DFT results

DFT (r2SCAN) gives CoSc4Zr in C2/m an avg. spin mag. moment per Co integration sphere of 1.23 μ_B.
hybrid DFT (HSE06) predicts that F6OZn4 in P42/nmc has a theoretical energy gap of 5.18 eV.
r2SCAN+rVV10 with HSE06 band edges predicts that I-42d CdSnP2(110)/I-42d ZnSnAs2(110) (remark: not checked against measurements) has a hole barrier from the film into the substrate of -0.43 eV and an electron barrier from the substrate into the film of 0.12 eV.
hybrid DFT (HSE06) predicts that Al on Zn's site in AgZnPO4 in P21/c (remark: further charges may be stable) has a charge-state transition level (+1/0) referenced to the VBM of 3.45 eV and a charge-state transition level (+1/0) under the CBM of 0.14 eV.
DFT (r2SCAN) gives Tm2ReB6 in Pbam an enthalpy of formation of -0.76 eV atom⁻¹.
DFT (r2SCAN) gives BaCaGe2 in Pnma a principal component of the electric field gradient at the barium site of -5.61 ×10²¹ V/m², an EFG asymmetry parameter η at the Ba site of 0.34, a magnitude of CQ(Ba) of 32.0 MHz, a Ba NQR frequency ν_NQR (highest line) of 16.3 MHz, a principal component of the electric field gradient at the calcium site of -1.68 ×10²¹ V/m² and an EFG asymmetry parameter η at the Ca site of 0.65.
r2SCAN with HSE06 band edges predicts that HfSi on ZnTe(001) (remark: this method failed a lab check: a barrier's change between two contacts on one III–V crystal; this method failed a lab check: a barrier's change between two nitrides or other such compounds on Si or Ge) has an n-type SBH of 1.23 eV and a p-type SBH of 0.731 eV.
r2SCAN+SOC gives Sc2SnTe4 in C2/m (remark: The undoped crystal's own electrons and holes change the coefficient by 10 μV/K or more up to 10¹⁹ per cm³ at 300 K, up to 10²⁰ at 600 K and up to 10²⁰ at 900 K, and the second set's often at heavier doping and lower temperature too. Those values, of which some even have their sign reversed, hang on the gap, and on giving electrons and holes the same relaxation time. r2SCAN usually makes a gap too narrow. HSE06 gives these bands a gap of 0.27 eV) an intrinsic carrier conc. (T = 300 K) of 6.8e+18 cm⁻³, an intrinsic carrier conc. (T = 600 K) of 2.8e+19 cm⁻³ and an intrinsic carrier conc. (T = 900 K) of 6.4e+19 cm⁻³.
DFT (r2SCAN) gives LiGaRh4O8 in F-43m a dimensionless Fröhlich coupling strength for electrons of 0.540, an electron polaron binding energy of 40 meV, an electron effective mass including polaronic renormalisation of 0.62 m_0, a Fröhlich polaron coupling constant for holes of 1.33, a hole polaron binding energy of 99 meV and a ⟨ħω_LO⟩ of 73 meV.
DFT (r2SCAN) predicts that the S_O–Cu_i center in monoclinic hafnium dioxide in P21/c (remark: S_O–Cu_i(+7) may not be converged; S_O–Cu_i(+6) may not be converged; the host may rearrange around S_O–Cu_i(+7); a level of S_O–Cu_i may be missing) has a charge-state transition level (+7/+6) referenced to the VBM of -0.09 eV.
r2SCAN+rVV10 gives Br8CeCsK2 in P2/m a 4p-projected electron count per Br site in the occupied bands of 5.4 and an occupied Br 4p band center relative to the Fermi level of -2.47 eV.
r2SCAN with HSE06 band edges gives the point defect Mo_V in BaH2O10V2Zn3 in R-3m (remark: further charges may be stable; By its imaginary polar vibration the perfect crystal would distort at 0 K, and these numbers are for the undistorted form) an emission FWHM at room temperature for hole capture in charge state 0 of 0.78 eV.
r2SCAN+U gives CrGeLi4O6 in C2 a principal component of the electric field gradient at the chromium site of -8.50 ×10²¹ V/m², an EFG asymmetry parameter η at the Cr site of 0.08, a magnitude of CQ(Cr) of 30.8 MHz, a Cr NQR frequency ν_NQR (highest line) of 15.4 MHz, a principal component of the electric field gradient at the germanium site of 4.34 ×10²¹ V/m² and an EFG asymmetry parameter η at the Ge site of 0.00.
DFT (r2SCAN) predicts that PbGe4O9 in C2 has a DOS effective mass md* of the conduction band of 4.7 m_0, a NC (300 K) of 2.6e+20 cm⁻³, an energy separation between the two lowest conduction bands of 1.16 eV, a mh* of 4.6 m_0, a mdh* of 8.3 m_0 and a VB effective density of states at room temperature of 6e+20 cm⁻³.
a dielectric-dependent hybrid+SOC gives LaAlO3/CaTiO3 grown on LSAT(001) a hole barrier from the first layer into the second layer of -0.091 eV, a theoretical band gap of the first layer of 5.449 eV and a theoretical band gap of the second layer of 3.886 eV.
DFT (r2SCAN) gives the (001) surface of GdGaO3 in Pnma (ending in O over 2 O and Gd) an E − E_VBM of occupied surface states of 0.15 eV, a depth of empty surface states below the conduction band minimum of 1.43 eV and a mean in-plane tensile surface stress of 4.0 N/m.